DFT results

When BaCo₃O₆ in C2/m (calculated at 300 K) is calculated with r²SCAN+U, the intragrain lattice thermal conductivity along a for a grain size of 100 nm is 29 W/mK, the intragrain lattice thermal conductivity along b for a grain size of 100 nm is 26 W/mK and the κ_L ∥ c (within one 100 nm grain) is 4.7 W/mK.
When Ba3Al2N4 in C2/c (at 600 K) is calculated with r2SCAN meta-GGA, the intragrain lattice thermal conductivity along a for a grain size of 100 nm is 0.92 W/mK, the intragrain lattice thermal conductivity along b for a grain size of 100 nm is 1.5 W/mK and the κ_L ∥ c (within one 100 nm grain) is 1.5 W/mK.
We ran r2SCAN meta-GGA on CuAlSeS in I2₁2₁2₁ (calculated at 600 K) and found that its intragrain lattice thermal conductivity along a for a grain size of 100 nm is 1.5 W/mK, its intragrain lattice thermal conductivity along b for a grain size of 100 nm is 1.4 W/mK and its κ_L ∥ c (within one 100 nm grain) is 1.4 W/mK.
We ran r2SCAN meta-GGA on calcium zirconate (CaZrO₃) in R3c (calculated at 300 K) and found that its intragrain lattice thermal conductivity along a for a grain size of 100 nm is 5.7 W/mK, its intragrain lattice thermal conductivity along b for a grain size of 100 nm is 5.7 W/mK and its κ_L ∥ c (within one 100 nm grain) is 5.4 W/mK.
We ran r2SCAN meta-GGA on Sr₆ScGa(BO₃)₆ in R3̄ (calculated at 600 K) and found that its intragrain lattice thermal conductivity along a for a grain size of 100 nm is 1.3 W/mK, its intragrain lattice thermal conductivity along b for a grain size of 100 nm is 1.3 W/mK and its κ_L ∥ c (within one 100 nm grain) is 1.7 W/mK.
We ran r2SCAN meta-GGA on CaUO4 in R-3m (at 300 K) and found that its intragrain lattice thermal conductivity along a for a grain size of 100 nm is 8.3 W/mK, its intragrain lattice thermal conductivity along b for a grain size of 100 nm is 8.3 W/mK and its κ_L ∥ c (within one 100 nm grain) is 5.2 W/mK.
We ran r2SCAN meta-GGA on SrAl₂C₂ in P3̄m1 (calculated at 600 K) and found that its intragrain lattice thermal conductivity along a for a grain size of 100 nm is 7.6 W/mK, its intragrain lattice thermal conductivity along b for a grain size of 100 nm is 7.6 W/mK and its κ_L ∥ c (within one 100 nm grain) is 3.1 W/mK.
When potassium hexahydroxoplumbate(IV) (K₂Pb(OH)₆) in R3̄ (calculated at 300 K) is calculated with r2SCAN meta-GGA, the intragrain lattice thermal conductivity along a for a grain size of 100 nm is 1.6 W/mK, the intragrain lattice thermal conductivity along b for a grain size of 100 nm is 1.6 W/mK and the κ_L ∥ c (within one 100 nm grain) is 2.0 W/mK.
When Cu4HfTe4 in I-42m (at 600 K) is calculated with r²SCAN+rVV10, the intragrain lattice thermal conductivity along a for a grain size of 100 nm is 1.2 W/mK, the intragrain lattice thermal conductivity along b for a grain size of 100 nm is 1.2 W/mK and the κ_L ∥ c (within one 100 nm grain) is 1.0 W/mK.
When BaRuTeO₆ in P312 (calculated at 300 K) is calculated with r2SCAN meta-GGA, the intragrain lattice thermal conductivity along a for a grain size of 100 nm is 4.9 W/mK, the intragrain lattice thermal conductivity along b for a grain size of 100 nm is 4.9 W/mK and the κ_L ∥ c (within one 100 nm grain) is 2.2 W/mK.
We ran r2SCAN meta-GGA on Ba₅Os₃O₁₅Cl in P6₃cm (calculated at 600 K) and found that its intragrain lattice thermal conductivity along a for a grain size of 100 nm is 0.55 W/mK, its intragrain lattice thermal conductivity along b for a grain size of 100 nm is 0.55 W/mK and its κ_L ∥ c (within one 100 nm grain) is 0.65 W/mK.
When Co(VO)₂(PO₄)₂ in P2₁/c (calculated at 300 K) is calculated with r²SCAN+U, the intragrain lattice thermal conductivity along a for a grain size of 100 nm is 3.5 W/mK, the intragrain lattice thermal conductivity along b for a grain size of 100 nm is 3.5 W/mK and the κ_L ∥ c (within one 100 nm grain) is 2.9 W/mK.